Simulation summary

According to r2SCAN+rVV10 shifted to the HSE06 gap, monoclinic AuCs4H2Cl in P2/m, monoclinic has an absorption threshold for vertical transitions at α = 1 μm⁻¹ of 2.95 eV, a theoretical E_onset − Eg of 0.06 eV, an absorption threshold for vertical transitions at α = 10 μm⁻¹ of 3.59 eV, an α_direct at λ = 589 nm of 0.00 per μm and an ideal solar conversion efficiency of a 0.5 micron thick PV cell without phonon-assisted absorption of 5.1 %. According to r2SCAN+rVV10, ZnSn2Bi in R3m has a main component Vzz of the EFG tensor at Zn of 3.28 ×10²¹ V/m², a Zn quadrupolar asymmetry parameter ηQ of 0.00, a magnitude of the Zn quadrupole coupling constant of 9.69 MHz, a highest nuclear quadrupole resonance frequency of zinc of 2.91 MHz, a main component Vzz of the EFG tensor at Bi of 19.3 ×10²¹ V/m² and a Bi quadrupolar asymmetry parameter ηQ of 0.00. According to BEEF-vdW, tetragonal AuAg2In intermetallic in I-4m2, tetragonal has a softest optical mode frequency at q = 0 (negative if unstable) of 72.06 cm^-1. At the r2SCAN+rVV10 level, amorphous Sb17As11Se61S11 (remark: a learned potential made the glass; this method failed its lab check; its conductivities tend to be low) shows an Allen-Feldman thermal conductivity at 300 K of 0.149 W m⁻¹ K⁻¹ and a coefficient of thermal diffusivity at 300 K of 0.112 mm²/s. According to HSE06 hybrid DFT, monoclinic thorium zirconium fluoride ThZr2F12 in C2/m, monoclinic has a theoretical electronic band gap of 8.09 eV. According to PET-MAD-S 1.6 (machine-learned potential), C15 W2Hf has a modulus of rigidity (Hill average) of 99.46 GPa, a VRH Young's modulus of 249.9 GPa, a C11 of 275.4 GPa, a C12 of 118.8 GPa, a C44 of 116.7 GPa and a Poisson's ratio νH in the Hill approximation of 0.256. According to r2SCAN+U, CuCoMnO4 in P4122 has an avg. Bader charge (Cu) of 0.89 e, an avg. Bader charge (Co) of 1.48 e, an avg. Bader charge (Mn) of 1.95 e and an avg. Bader charge (O) of -1.08 e. According to r2SCAN meta-GGA, orthorhombic PdPtCuGa intermetallic in Pmmm, orthorhombic has a L* of 82, a colour parameter a* of 0.00, a colour coordinate b* of 4 and a chroma in the CIE L*a*b* colour space of 4. At the r2SCAN meta-GGA level, orthorhombic CaPdZn2Ga intermetallic in Imm2, orthorhombic shows an E_f of -0.48 eV atom⁻¹. According to r2SCAN+rVV10, non-crystalline Al0.32Y0.3Hf0.29Sc0.09O1.645 (remark: a learned potential made the glass) has a ρ of 5.940 g cm⁻³, a Young's modulus of elasticity of 132.008 GPa, an avg. CN of cations of 5.814, a mean nearest-neighbour bond distance of 2.101 Å and a formation energy relative to the pure elements of -3.630 eV atom⁻¹. According to r2SCAN meta-GGA, Cu2Nb8O21 in C2/m has a C46 of -1.6 GPa. At the r2SCAN+rVV10 with HSE06 band edges level, Pbcn W2C(111) on I4/mmm Ca2ZnN2(001) (remark: this method failed a lab check: a barrier's change between two metals on one substrate) shows a barrier height ΦBn of 0.664 eV and a barrier height ΦBp of 0.934 eV. According to r2SCAN meta-GGA, tetragonal Ta5Mo4Mn intermetallic in P4/mmm, tetragonal has a L* of 77, a colour parameter a* of 1, a colour coordinate b* of 0.00 and a chroma in the CIE L*a*b* colour space of 1. According to r2SCAN with HSE06 band edges, the Hg_S defect in orthorhombic ordered Mg0.75Hg0.25S in Pmn21, orthorhombic (Wyckoff position 2a (0, 0.84, 0.11)) (remark: further charges may be stable) has a zero-phonon energy for hole capture at a centre of charge 0 of 1.69 eV, a dFC (hole capture, initial charge state 0) of 0.77 eV, a mean phonon energy of the q → q + 1 hole-capture transition with q = 0 of 19 meV, a classical hole capture barrier from the configuration coordinate diagram (initial charge 0) of 0.27 eV, a peak photon energy emitted if hole capture by the 0 charge state is radiative of 0.92 eV and an emission FWHM at 300 K for hole capture in charge state 0 of 0.48 eV. According to r2SCAN+rVV10, orthorhombic Cs5SbSe4Br2 in Amm2, orthorhombic has a theoretical minimum direct band gap with spin-orbit coupling of 2.04 eV. At the r2SCAN + SOC level, rhombohedral platinic oxide in R-3m, rhombohedral shows a spin splitting ΔEVB of 0.00 meV, a coefficient α of the SOC-induced valence-band spin splitting of 0.00 eV Å, a spin-orbit-induced spin splitting in the conduction band of 0.00 meV and a conduction band spin splitting parameter αc of 0.00 eV Å. According to r2SCAN meta-GGA, tetragonal Ta5Mo4Cr intermetallic in P4/mmm, tetragonal has a Re(ε) at 633 nm of -1.4 and an optical dielectric constant (imaginary part, 633 nm) of 17. According to r2SCAN meta-GGA, monoclinic lanthanum thorium protactinium nitride La3ThPa2N6 in C2/m, monoclinic has a shortest Pa–N bond length of 2.37 Å, a shortest Th–N bond length of 2.51 Å and a shortest La–N bond length of 2.66 Å. At the GGA-PBEsol level, SiGe7 in P-4m2 (at 1.5 GPa) (remark: doubtful: the gap is so narrow that the bands may be inverted) shows a mh* (harmonic average over directions) of 0.065 m0. At the r2SCAN meta-GGA level, tetragonal ordered ScSe0.8S0.2 in I4/m, tetragonal shows a shortest Sc–S bond length of 2.49 Å and a shortest Sc–Se bond length of 2.71 Å. According to r2SCAN+rVV10, Sr2InGaTe5 in Cmc21 has a shortest Ga–Te bond length of 2.59 Å, a shortest In–Te bond length of 2.80 Å and a shortest Sr–Te bond length of 3.33 Å. According to r2SCAN+rVV10, CsThSe2 in P63/mmc has a shortest Th–Se bond length of 2.98 Å and a shortest Cs–Se bond length of 3.54 Å. At the PET-MAD-S 1.6 (machine-learned potential) level, tetragonal SrMg2Zn2 intermetallic in I4/mmm, tetragonal (remark: without LO-TO splitting) shows an ω_max(Γ) of 245 cm^-1. At the HSE06 hybrid DFT level, the (110) surface of KCuO2 in Cmcm (ending in K over 2 O, from the bulk band edges) shows a conduction band minimum below the vacuum level of 2.04 eV.